crystal & space group & method & rise of the phonon-limited resistivity with temperature at 300 K [% per K] \\
\hline
Ni₃Cd₂S₂ & R-3m & PBEsol & 0.37 \\